[r²SCAN with HSE06 band edges] MgZn3Se4 (space group I-42m), Li on Zn's site, site 4d at 0 0.5 0.25 (remark: further charges may be stable): trap level Et − Ev (−1/0) = 0.22 eV, trap depth Ec − Et (−1/0) = 2.45 eV
[HSE06+SOC] Zn4InAs3 (space group R-3m), holes: Seebeck coefficient at 600 K and a carrier concentration of 1e+18 cm⁻³ = -13 μV K⁻¹, Seebeck coefficient at 600 K and a carrier concentration of 1e+19 cm⁻³ = -12 μV K⁻¹, Seebeck coefficient at 600 K and a carrier concentration of 1e+20 cm⁻³ = -11 μV K⁻¹
[DFT-r2SCAN] 8H-silicon carbide (space group P6_3mc, hexagonal), at a temperature of 600 K: phonon frequency at which cumulative κ_lat reaches 50% of the total = 206 1/cm, phonon frequency at which cumulative κ_lat reaches 90% of the total = 396 1/cm
[DFT-HSE06] BrH6N2Rb (space group C2/c, monoclinic): calculated Eg = 5.38 eV
[rev-vdW-DF2] Hf3S8Zr (space group R-3m, rhombohedral), +3.6% strain along [1-100], no Poisson relaxation: orientationally averaged effective hole mass (harmonic average) = 0.785 m_0, uniaxial tensile stress (negative in compression) = 4.612 GPa
[r²SCAN shifted to the HSE06 gap] LiPN2 (space group P43212): ordinary refractive index at 589 nm = 1.99, real part of the refractive index for E ∥ c at 589 nm = 1.98
[DFT-PBEsol] InAl5As3P3 (space group P3m1), -3% biaxial strain in the (0001) plane (remark: without LO-TO splitting): highest-frequency Γ mode without LO–TO splitting = 467 1/cm
[DFT-r2SCAN] Ce3LiNa4S8 (space group R-3m, rhombohedral): formation energy from the elements = -1.85 eV/atom
[r²SCAN with HSE06's shift] amorphous Ge23In10Te67 (remark: a learned potential made the glass; this method failed a lab check: Tauc gap, between like materials): calculated optical band gap (Tauc) = 0.546 eV
[r²SCAN+rVV10] amorphous Si68Mg32 oxynitride with 40% N (remark: a learned potential made the glass): mass density = 2.80 g/cm³
[DFT-r2SCAN] CaInSn4 (space group Cmmm, orthorhombic): CIELAB lightness L* = 90, CIELAB a* (+ red, − green) = -1, b* = 1, C* value in CIELAB color space = 1
[DFT-r2SCAN] Mn2NdO8Sr3 (space group Amm2, orthorhombic): bulk modulus K = 146 GPa
[r²SCAN with HSE06 band edges] MnZr on amorphous Al2O3 (remark: a learned potential made the glass; doubtful): hole barrier height = 4.763 eV
[DFT-r2SCAN] SrMg2Ag3 (space group P6/mmm): Bader volume averaged over Sr sites = 21.9 Å3, Bader volume averaged over Mg sites = 8.2 Å3, Bader volume averaged over Ag sites = 32.8 Å3
[PET-OMat-S (machine-learned potential)] C4N4PtZn (space group P4_2/mcm, tetragonal), under 3 GPa pressure: mean atomic volume = 17.3 Å³/atom
[DFT-r2SCAN] MgIn11 (space group P4/mmm): mean atomic volume = 25.6 Å³/atom